At the r²SCAN level, hexagonal ScNi6Sn6 [P6/mmm, no. 191] shows a Sc-site V_zz of -2.29 ×10²¹ V/m², a quadrupole asymmetry parameter for scandium of 0.00, an absolute value of the nuclear quadrupole coupling constant of scandium of 12.2 MHz, a highest nuclear quadrupole resonance frequency of scandium of 2.61 MHz, a Ni-site V_zz of -1.89 ×10²¹ V/m² and a quadrupole asymmetry parameter for nickel of 0.85.